{"formula": "MgI2", "sg": "P63/mmc", "xc": "vdW-DF-cx", "unit cell volume (Z = 2) [Å³]": 249.7}
{"formula": "AlVO4", "sg": "P-421m", "xc": "SevenNet-0 (machine-learned potential)", "unit cell volume [Å³]": 118.9, "number of formula units Z": 2}
{"formula": "WZ AsIn", "xc": "PBE", "unit cell volume [Å³]": 118.6, "number of formula units Z": 2}
{"formula": "F3P", "sg": "R3m", "xc": "HSE06+D3", "unit cell volume (hexagonal axes, Z = 3) [Å³]": 224.5}
{"formula": "Ga2S3", "sg": "R-3", "xc": "PBE", "unit cell volume (hexagonal axes, 30 atoms) [Å³]": 582.1}
{"formula": "CeGe2O8Zr", "sg": "I-4m2", "xc": "r2SCAN", "unit cell volume (24 atoms) [Å³]": 303.4}
{"formula": "GaITe", "sg": "Pnnm", "xc": "r2SCAN", "unit cell volume (Z = 4) [Å³]": 453.0, "volume per atom [Å³]": 37.75}
{"formula": "CsCl-type MgPd", "xc": "PBE", "unit cell volume (Z = 1) [Å³]": 32.38}